Calculations on orthorhombic Ca3Mn2O7 in Cmc21, #36 with r2SCAN+U yield a conventional cell volume (Z = 4) of 531.4 Å³ and a volume per atom of 11.07 Å³.
Calculations on Si3C2S2 in P-4m2, #115 with r2SCAN+rVV10 yield a conventional cell volume (Z = 1) of 101.5 Å³.
With SCAN+rVV10, we obtain for SrHfNiAs2 in I-4m2 a conventional cell volume (Z = 2) of 211.0 Å³.
Calculations on WPd2 in Immm, #71 with PET-OMat-S (machine-learned potential) yield a conventional cell volume of 90.94 Å³, a number of formula units Z of 2 and a volume per atom of 15.16 Å³.
Calculations on CaCuO2 in P4/mmm with rMS-RPBEl yield a conventional cell volume of 48.90 Å³ and a number of atoms in the cell of 4.
With PET-MAD-S 1.6 (machine-learned potential), we obtain for Hf3Sn3N8 in R-3m a conventional cell volume (hexagonal axes) of 550.7 Å³ and a number of formula units Z of 3.
Calculations on Ti6PtGa5 in Immm, #71 with r²SCAN yield a conventional cell volume of 372.0 Å³ and a number of atoms in the cell of 24.
Calculations on Li4Zn4As3P in Cm, #8 with vdW-DF2 yield a conventional cell volume of 446.6 Å³, a number of formula units Z of 2 and a volume per atom of 18.61 Å³.
Calculations on In3GaO6 in R-3, #148 with r²SCAN yield a conventional cell volume (hexagonal axes) of 733.2 Å³ and a number of formula units Z of 6.
With optB86b-vdW, we obtain for YCuCl in P-3m1, #164 a conventional cell volume (Z = 2) of 137.8 Å³ and a volume per atom of 22.97 Å³.
With SevenNet-0 (machine-learned potential), we obtain for Zr2AlC MAX phase in P63/mmc, #194 a conventional cell volume (8 atoms) of 140.7 Å³.
Calculations on Li4AlSbO6 in C2 with r²SCAN yield a conventional cell volume of 212.9 Å³, a number of atoms in the cell of 24 and a volume per atom of 8.870 Å³.
With BEEF-vdW, we obtain for Sn2PtS6 in P-3m1 a conventional cell volume (9 atoms) of 216.6 Å³ and a volume per atom of 24.07 Å³.
With optB88-vdW, we obtain for Ag4Br3Cl in Pm-3m a conventional cell volume of 194.1 Å³ and a number of atoms in the cell of 8.
Calculations on KIF2 in P4/mmm, #123 with r²SCAN yield a conventional cell volume of 99.84 Å³ and a number of formula units Z of 1.
With CHGNet 0.3.0 (machine-learned potential), we obtain for PbZr3O4F6 in Fm-3m, #225 a conventional cell volume of 1366 Å³, a number of formula units Z of 8 and a volume per atom of 12.20 Å³.